PBEsol predicts that monoclinic Hf2ZrO (space group No. 5) has an electronic density of states near the Fermi level (within about 0.4 eV) of 0.602 states/eV per atom and an energy relative to the composition-weighted average of Zr3O and Hf3O in their P6322 forms of 1.382 meV/atom. r2SCAN+rVV10 predicts that Sr3CdBr6Cl2 (space group C2/m) has a first-neighbor distance r(Cd–Br) of 2.77 Å and a first-neighbor distance r(Sr–Cl) of 2.88 Å. SevenNet-l3i5 (machine-learned potential) predicts that monoclinic Al4S3Se2Te (space group No. 8) (remark: doubtful: it includes the strain energy of another functional's geometry) has a heat of formation of -0.81 eV atom⁻¹. r2SCAN+rVV10 with HSE06 band edges gives a Ga-site vacancy in cubic Ga3AlSb4 (space group No. 215) (remark: further charges may be stable) an emission linewidth at 300 K for electron capture by the -2 charge state of 0.23 eV. SCAN gives orthorhombic Fe3PtNi4 (space group No. 47) a net magnetization of 1.49 μ_B/atom. HSE06 gives trigonal CsCr(SO4)2 (space group No. 147) a calculated Eg (direct) of 5.01 eV. HSE06 gives rhombohedral LaCu3Se3 (space group No. 148) a calculated band gap of 1.81 eV. r2SCAN+U gives ZnMoO2 (space group P42/mmc) a bulk modulus B0 of 137 GPa.